DFT results

1. AgLa<sub>2</sub>Si<sub>3</sub> (P-6m2): PBEsol with the coupling to phonons Sommerfeld coefficient 17.47 mJ/(mol K²)